Calculated properties

According to r2SCAN+rVV10, ScAlSe3 [Pnma] has a lattice vibrational free energy at 50 K of 35 meV per atom, a lattice vibrational free energy at 100 K of 31 meV per atom, a lattice vibrational free energy at 200 K of 13 meV per atom, a lattice vibrational free energy at 298 K of -16 meV per atom, a lattice vibrational free energy at 600 K of -145 meV per atom and a lattice vibrational free energy at 1000 K of -376 meV per atom.